Si29C31 (No. 8) / r2SCAN meta-GGA / static dielectric constant 9.9